Q: What does HSE06 give for Y2Zr2O7 [Ama2]?
A: The total magnetic moment is 0.00 μB/formula unit.

Task: estimate the r2SCAN result for Ti4RhPd [Cmmm, orthorhombic].
Answer: total spin moment 0.00 μB per formula unit

Task: estimate the PBE result for Pd2B [I4/mcm, tetragonal].
Answer: magnetic moment 0.00 μB per formula unit

Task: estimate the r2SCAN+rVV10 result for Sr2AlWO6 [Fm-3m, cubic].
Answer: magnetic moment 1.0 μB per formula unit

Q: What does HSE06 give for KScO2 [R-3m]?
A: The magnetic moment per formula unit is 0.00 μB.

Task: estimate the r2SCAN+rVV10 result for LaY2P3 [Immm, orthorhombic].
Answer: net moment 0.00 μB/formula unit

Q: What does r2SCAN give for Ta2PtSn3 [P3m1, trigonal]?
A: The magnetic moment is 0.00 μB/formula unit.

Q: What does PBEsol give for MnP2FeO6 [R3, rhombohedral] (remark: another spin order may be lower)?
A: The magnetic moment per formula unit is 1.0 μB.

Task: estimate the r2SCAN result for K3Co8Te8 [P4/mmm] (remark: the magnetic order is undecided).
Answer: magnetic moment 0.00 μB per formula unit

Q: What does r2SCAN+rVV10 give for CrSn2O4(PO4)2 [P-1]?
A: The total spin moment per formula unit is 0.00 μB.

Q: What does optB88-vdW give for Mn2CoNi3Au2N [Fmm2, orthorhombic] (remark: another spin order may be lower)?
A: The magnetic moment per formula unit is 8.23 μB.

Task: estimate the r2SCAN result for Ca7Mg [Fm-3m].
Answer: total magnetization per formula unit 0.00 μB